Computed values

compound, space group, functional, result
Gd2CdSe4, Fd-3m, r²SCAN+rVV10, mean atomic spin moment of gadolinium including its induced spin density 7 Bohr magnetons
BaMnSn2F8, P-1, r²SCAN+U+rVV10, mean atomic spin moment of manganese including its induced spin density 5 Bohr magnetons
Zn2EuGe2, I4/mmm, r²SCAN+U, mean atomic spin moment of europium including its induced spin density 7.06 Bohr magnetons
Sn2Ni2SrO7, I4/mmm, DFT (r2SCAN), mean atomic spin moment of nickel including its induced spin density 1.9 Bohr magnetons
CrIn2BiO6, R3, r²SCAN+U, mean atomic spin moment of chromium including its induced spin density 3 Bohr magnetons
Ba2MnScO6, Fm-3m, DFT (r2SCAN), mean atomic spin moment of manganese including its induced spin density 3.94 Bohr magnetons
olivine-type GdNaGeO4, -, DFT (r2SCAN), mean atomic spin moment of gadolinium including its induced spin density 7 Bohr magnetons
Mg14ZnFeO16, Pmmm, DFT (r2SCAN), mean atomic spin moment of iron including its induced spin density 3.94 Bohr magnetons
AlFeY3S7, P6_3, DFT (r2SCAN), mean atomic spin moment of iron including its induced spin density 3.88 Bohr magnetons
Ru2Ag2O7, Fd-3m, DFT (r2SCAN), mean atomic spin moment of ruthenium including its induced spin density 1.69 Bohr magnetons
LaMgFeSnO6, Pc, r²SCAN+U, mean atomic spin moment of iron including its induced spin density 5 Bohr magnetons
ThEuF6, Cmme, r²SCAN+U, mean atomic spin moment of europium including its induced spin density 6.99 Bohr magnetons
ZrCr2SbO8, Cmmm, DFT (r2SCAN), mean atomic spin moment of chromium including its induced spin density 2.5 Bohr magnetons